Simulation summary

Zn2Te3O8 in C2/c, C on O's site, site 8f at 0.24 0.52 0.46, in the growth that favours it most / r2SCAN with HSE06 band edges (remark: further charges may be stable) / E_form at the VBM (q = +1): 3.54 eV / E_form at the VBM (q = 0): 5.99 eV / E_form at the VBM (q = -1): 8.42 eV
hexagonal BaO3Ti, V_{O} center, Wyck. 6h, x/a = 0.52, y/b = 0.04, z/c = 0.25, allowed chemical potentials that minimize the defect's E_f / r2SCAN with HSE06 band edges (remark: further charges may be stable; The perfect crystal gains by a distortion that a defect or a carrier set off in another calculation, so it is probably unstable at 0 K, and these numbers are for the undistorted form; Its formation energy is below zero at every Fermi level, so either the crystal takes up this defect in bulk, or a competing phase that would limit it isn't listed) / E_form at the VBM (q = +2): -6.84 eV
t-HfO2, V_{O} center, in the growth regime where the defect forms most readily / r2SCAN with HSE06 band edges (remark: further charges may be stable) / E_form at the VBM (q = +2): -8.35 eV / E_form at the VBM (q = +1): -3.62 eV / E_form at the VBM (q = 0): 0.87 eV
CNAS (Al3Ca3NbO14Si2), V_{Al} center, in the growth regime where the defect forms most readily / r2SCAN with HSE06 band edges (remark: further charges may be stable) / E_form at the VBM (q = +3): 1.66 eV / E_form at the VBM (q = +2): 3.01 eV / E_form at the VBM (q = +1): 3.74 eV / E_form at the VBM (q = 0): 5.97 eV / E_form at the VBM (q = -1): 7.79 eV / E_form at the VBM (q = -2): 9.75 eV
hexagonal CuLa3Se7Si in P6_3, V_{Cu} center, in the growth regime where the defect forms most readily / r2SCAN+rVV10 with HSE06 band edges (remark: further charges may be stable) / E_form at the VBM (q = +1): 1.04 eV / E_form at the VBM (q = 0): 0.82 eV / E_form at the VBM (q = -1): 1.10 eV
monoclinic vanadium oxide (V2O5) in C2/m, H_{i} center, at the chemical potentials of the host's decomposition phases / r2SCAN+rVV10 with HSE06 band edges / E_form at the VBM (q = 0): 0.42 eV
tetragonal magnesium zinc sulfide (MgZn3S4) in I-42m, Zn_{i} center, in the growth regime where the defect forms most readily / r2SCAN with HSE06 band edges / E_form at the VBM (q = +2): -1.76 eV / E_form at the VBM (q = 0): 3.87 eV
rhombohedral indium aluminum antimonide (InAlSb2) in R3m, V_{Al} center, in the growth regime where the defect forms most readily / r2SCAN+rVV10 with HSE06 band edges / E_form at the VBM (q = +1): 2.25 eV / E_form at the VBM (q = 0): 2.15 eV / E_form at the VBM (q = -1): 2.17 eV / E_form at the VBM (q = -3): 3.44 eV
alpha-INTi, V_{Ti} center, at the chemical potentials of the host's decomposition phases / r2SCAN+rVV10 with HSE06 band edges (remark: further charges may be stable) / E_form at the VBM (q = +2): 3.90 eV / E_form at the VBM (q = -2): 4.26 eV / E_form at the VBM (q = -3): 4.38 eV / E_form at the VBM (q = -4): 5.56 eV
CaAs in P-62m, S on As's site, site 4h at 1/3 2/3 0.22, in the growth that favours it most / r2SCAN+rVV10 with HSE06 band edges / E_form at the VBM (q = -1): 0.91 eV
alpha-AgI3O8, Ag_{i} center, at the chemical potentials of the host's decomposition phases / r2SCAN with HSE06 band edges / E_form at the VBM (q = +1): -0.49 eV / E_form at the VBM (q = -1): 3.63 eV
tetragonal CaMg3N4Si in I4_1/a, Si_{Mg} center, 16f site at (0.03, 0.09, 0.56), most favorable growth conditions for the defect / r2SCAN with HSE06 band edges (remark: further charges may be stable) / E_form at the VBM (q = +2): -3.45 eV / E_form at the VBM (q = +1): -0.25 eV / E_form at the VBM (q = 0): 3.24 eV
CaGe2O5 in Pbam, Cl on O's site, site 4g at 0.16 0.06 0, in the growth that favours it most / r2SCAN with HSE06 band edges (remark: further charges may be stable) / E_form at the VBM (q = -1): 10.02 eV
trigonal Mg2SeTe in P3m1, H_{i} center, in the growth regime where the defect forms most readily / r2SCAN+rVV10 with HSE06 band edges / E_form at the VBM (q = +1): 0.71 eV / E_form at the VBM (q = -1): 3.36 eV
monoclinic sodium hafnium fluoride (Na5Hf2F13) in C2/m, F_{i} center, in the growth regime where the defect forms most readily / r2SCAN with HSE06 band edges (remark: further charges may be stable) / E_form at the VBM (q = 0): 0.19 eV / E_form at the VBM (q = -1): 3.71 eV
orthorhombic calcium aluminum antimonide (Ca5Al2Sb6) in Pbam, V_{Ca} center, at (0.17, 0.51, 0), Wyckoff 4g, synthesis conditions most conducive to this defect / r2SCAN+rVV10 with HSE06 band edges (remark: further charges may be stable) / E_form at the VBM (q = -2): 1.74 eV